Simulation summary

AgInGeSe4 in I-4 by HSE06 → optical dielectric constant 7.25, optical index n 2.69, birefringence magnitude 0.006, below-gap reflectance 0.210, electronic contribution to the polarizability 29.3 Å³ per formula unit
ZnIn2SnF6 in R-3 by r2SCAN → sum of infrared (IR) band intensities 4163 km/mol, maximum polar-mode LO frequency ωLO 367 1/cm
ordered Nb3Al0.5Ga0.5 in Amm2 by r2SCAN → reflectance (589 nm) 58.49 %, real refractive index (589 nm) 3.571, extinction coefficient at 589 nm 3.677, real refractive index (193 nm) 1.461, extinction coefficient at 193 nm 2.318
Ca3Mn2WO9 in P21/c by HSE06 → max. abs. magnetic moment per Mn atom (within atomic spheres) 3.38 μB
CaEuCl4 in Cmmm by r2SCAN+rVV10 shifted to the HSE06 gap → static index of refraction (electronic only) 1.65, optical dielectric constant 2.71, real refractive index (589 nm) 1.67, Δn(λ → ∞) 0.043, optical birefringence at 589 nm 0.052, Abbe number (νd) 31
Mg2Pd3Ga2 in C2/m by r2SCAN → optical dielectric constant (real part, 633 nm) -9.3, imaginary relative permittivity (2nk) at 633 nm 14
Sn3W(PO4)6 in R3, 300 K by r2SCAN → cubic anharmonic force as a percentage of the harmonic force at classical thermal displacements 13
La4Zn3In in R-3m by r2SCAN → plasma frequency 3.23 eV, rms Fermi velocity ⟨v_F²⟩^(1/2) 3.02 ×10⁵ m/s, ρ·λ 16.3 ×10⁻¹⁶ Ω m², ħω_p,min 2.90 eV, largest intraband plasma frequency 3.38 eV, ρλ along the most favorable axis 15.1 ×10⁻¹⁶ Ω m²
Ti6CoNi in I4/mmm by r2SCAN → average Bader volume per Ti atom 14.1 Å3, average Bader volume per Co atom 18.0 Å3, average Bader volume per Ni atom 17.8 Å3
ordered Rb0.8Na0.2I in R-3m by r2SCAN+rVV10 → V/N 45.2 Å³ per atom
Sc7Ru2Se2 in Imm2 by r2SCAN → bulk modulus under hydrostatic loading 88.0 GPa
Tl2PdPt3S6 in P-3m1 by r2SCAN → energy above hull (E_hull) 25 meV atom⁻¹, cohesive energy Ec 4.09 eV atom⁻¹, density ρ 8.20 g/cm³, DFT+SOC formation energy -0.477 eV atom⁻¹